Computed values

AsBiCa4I2 (R-3m, rhombohedral) by DFT (PBEsol) => formation energy from the elements -1.3 eV/atom
Ba2SSe (R-3m, rhombohedral) by a calculation of effective masses (r2SCAN on HSE06's structure, without spin-orbit coupling) => energy separation between the VBM and the opposite-spin valence band edge 0.00 eV
Cs2O8OsW (I-42m, tetragonal), gap: HSE06, wavelength: 589, thickness: 500 by DFT (r2SCAN) => computed EP at the smallest direct gap 0.02 eV
AuMn2NaP2 (I4mm, tetragonal) by r2SCAN+rVV10 => DOS effective mass of electrons mde 1.96 m0, electron effective mass in the lightest direction 0.54 m0, m*e along the heaviest axis 23.54 m0, energy separation to the next conduction band at the CBM 1.17 eV, m*_DOS,h 0.67 m0, minimum eigenvalue of the hole effective-mass tensor 0.27 m0
Cl9Cs4I3Sb2 (Amm2, orthorhombic) by HSEsol => computed E_gap 0.7 eV
Ga2InSe3 (Cm, monoclinic) by DFT (r2SCAN) => formation energy from the elements -0.7 eV/atom
GaPd2Sn (P21/m, monoclinic) by DFT (r2SCAN) => calculated density 9.41 g/cm³, decomposition energy (negative if stable) 57 meV per atom, cohesive energy Ec 4.10 eV/atom, DOS at EF 0.34 per eV per atom
AlRbSi (P4/nmm, tetragonal) by DFT (r2SCAN) => formation energy from the elements -0.1 eV/atom